{"compound": "Cu3Si", "space_group": "P6_3/mmc", "method": "r2SCAN with the coupling to phonons", "Sommerfeld coefficient γ (r2SCAN, SOC-corrected where applicable) [mJ/(mol K²)]": 3.10}
{"compound": "PrAgAl2", "space_group": "R-3m", "method": "r2SCAN with the coupling to phonons", "Sommerfeld coefficient γ (r2SCAN, SOC-corrected where applicable) [mJ/(mol K²)]": 8.61}
{"compound": "BaPt2Sn2", "space_group": "P21/m", "method": "Eliashberg theory (on r2SCAN's linear response, with PBEsol's spin-orbit correction)", "Sommerfeld coefficient γ (r2SCAN, SOC-corrected where applicable) [mJ/(mol K²)]": 7.09, "anisotropic Eliashberg Tc with the r2SCAN functional (incl. SOC correction, if any) [K]": 0.3, "r2SCAN electron-phonon coupling constant λ including any spin-orbit correction": 0.43, "superconducting critical temperature Tc (isotropic Migdal–Eliashberg, r2SCAN, with any spin–orbit coupling correction) [K]": 0.2, "clean-limit λL (r2SCAN, SOC-corrected where applicable) [nm]": 67, "coherence length ξ of the defect-free superconductor from r2SCAN, with any correction for spin-orbit interaction [nm]": 2096}
{"compound": "ZrMoN", "space_group": "P4/nmm", "method": "r2SCAN with the coupling to phonons", "Sommerfeld coefficient γ (r2SCAN, SOC-corrected where applicable) [mJ/(mol K²)]": 4.38}